[r2SCAN+rVV10] Ba4Fe3Se10 (P21/c), (010) surface, ending in Se over half a plane of Fe, Se, Se, Ba, Ba and Fe: local magnetic moment of the topmost Fe atoms = 3.34 μ_B
[r2SCAN+rVV10] Li(O2)4 (0 1 0) surface (No. 10), terminated by a half-occupied layer of O, with 2 O and LiO2 beneath: local magnetic moment of the topmost O atoms = 0.54 μ_B
[r2SCAN+U] Co2(TeO3)F2 (0 1 0) surface (No. 62), F-terminated, with Co beneath: local magnetic moment of the topmost Co atoms = 2.52 μ_B
[r2SCAN+U] Ca2CrVO7 (Cm), (010) surface, ending in Ca over 2 O: local magnetic moment of the topmost Cr atoms = 0.74 μ_B
[r2SCAN+U] Gd5V2O12 (1 0 0) surface (No. 5), terminated by 2 Gd, with 4 O beneath: local magnetic moment of the topmost Gd atoms = 6.77 μ_B
[r2SCAN] Sr2FeReO6 (1 0 0) surface (No. 87), terminated by a half-occupied layer of O, with a half-occupied layer of O and Sr2FeReO2 beneath: local magnetic moment of the topmost Fe atoms = 3.33 μ_B, local magnetic moment of the topmost Re atoms = 0.33 μ_B
[r2SCAN] FeAl2 (0 1 0) surface (No. 70), Al-terminated, with Fe beneath: local magnetic moment of the topmost Fe atoms = 2.30 μ_B
[r2SCAN+U] BaV(PO4)2 (C2/m), (100) surface, ending in O over O: local magnetic moment of the topmost V atoms = 0.80 μ_B
[r2SCAN] Np2Se5 (P42/nmc), (100) surface, ending in Se over Np2Se3: local magnetic moment of the topmost Np atoms = 3.33 μ_B
[r2SCAN] ScHfCoIr (F-43m), (110) surface, ending in ScHfCoIr over ScHfCoIr: local magnetic moment of the topmost Co atoms = 1.47 μ_B
[r2SCAN] Ca2GaRuO6 (P21/c), (10-1) surface, ending in 2 O over O: local magnetic moment of the topmost Ru atoms = 1.33 μ_B
[r2SCAN+U] BaNd2NiO5 (0 1 0) surface (No. 71), terminated by 2 O, with BaNd2NiO beneath (remark: 4f moments left out): local magnetic moment of the topmost Ni atoms = 1.57 μ_B
[r2SCAN+U] Fe(SeO3)F (0 0 1) surface (No. 14), O-terminated, with Se beneath: local magnetic moment of the topmost Fe atoms = 3.96 μ_B
[r2SCAN+U+rVV10] molysite (FeCl3) (No. 148), (10-17) facet, Cl-terminated, with Cl and Fe beneath: local magnetic moment of the topmost Fe atoms = 3.90 μ_B
[r2SCAN] orthorhombic MnAl6 (1 1 0) surface, Al-terminated, with 2 Al beneath: local magnetic moment of the topmost Mn atoms = 2.30 μ_B
[r2SCAN] Mn3CoAl4 (1 0 0) surface (No. 123), terminated by a half-occupied layer of Al, with Mn3Co beneath: local magnetic moment of the topmost Co atoms = 0.97 μ_B